Calculated properties

Task: estimate the HSE06 result for the arsenic–vacancy pair (Vac_Si–As_Si) in c-elemental silicon (remark: the host may rearrange around v_Si(-2)).
Answer: Eb (energy cost of separating the pair) for Fermi energy at the conduction band edge 1.57 eV

Q: What does r²SCAN+rVV10 give for a TiSi₂ (010) (Cmcm)/cubic SrTiO₃ (100) junction (remark: this method failed a lab check: work of separation)?
A: The work per unit area to separate the interface into two free surfaces is 1.86 J/m^2.

Task: estimate the AM05 result for Mg₂CdHg₄S₇ in R3m (+1.5% isotropic strain within the (0001) plane).
Answer: atomic volume 25 Å3/atom

Q: What does r²SCAN+rVV10 with HSE06 band edges give for fluorine on the selenium site (F_Se) in Zn₃TeSe₂ in Cc (4a (0.39, 0.25, 0.63))?
A: The E(1+/1−) - E_VBM is 1.51 eV and the E_CBM - E(1+/1−) is 0.76 eV.

Q: What does r2SCAN give for Y₃Zr₃IrTe₂ in P6̄2m?
A: The reflectivity at 450 nm is 38 %, the reflectivity at 550 nm is 46 %, the reflectivity at 633 nm is 54 % and the reflectivity at 650 nm is 55 %.

Task: estimate the r²SCAN+rVV10 shifted to the HSE06 gap result for C₆H₈Cl₈N₄Pt in Pnnm.
Answer: photon energy hν at the 1 per micron onset of direct absorption 3.53 eV, computed optical absorption onset relative to Eg 0.18 eV, photon energy hν at the 10 per micron onset of direct absorption 4.08 eV, 589 nm absorption coefficient due to k-conserving transitions 0.00 per μm and ideal solar conversion efficiency of a 0.5 micron thick PV cell without phonon-assisted absorption 1.1 %

Q: What does r²SCAN+rVV10 give for the (10-2) surface of C6H6O4 in P21/m (ending in half a plane of H over H (out of CH), C (out of C2O), O (out of H2O), O (out of C2H2O), C2H2 (out of C2H2O), 2 H (out of H2O), CO (out of C2O), C (out of CH), CO, half a plane of H and CO)?
A: The surface energy per unit area is 0.2 J/m^2.

Q: What does EAM (force field) give for Pd4PtNi5 in C2/m (remark: without LO-TO splitting)?
A: The maximum zone-center phonon frequency (no LO-TO splitting) is 255 1/cm.

Q: What does r²SCAN+SOC give for Fe₂NiRh in Pmmm?
A: The spin magnetization is 1.87 T.

Task: estimate the r2SCAN result for Ti₂MnFe₃ in P6₃/mmc.
Answer: modulus of elasticity in shear 84 GPa and Young modulus 205 GPa

Task: estimate the r²SCAN+rVV10 result for Sc₅In₂Bi₂ in Cmce.
Answer: D_calc 6.55 g/cm³, energy relative to competing phases -6 meV per atom, atomisation energy per atom 4.18 eV atom⁻¹ and Fermi-level density of states 0.55 per eV per atom

Task: estimate the r²SCAN+U result for Ag₂FeAlO₄ in P3̄m1.
Answer: Bader volume averaged over Ag sites 17.4 Å^3, Bader volume averaged over Fe sites 7.3 Å^3, Bader volume averaged over Al sites 3.4 Å^3 and Bader volume averaged over O sites 12.1 Å^3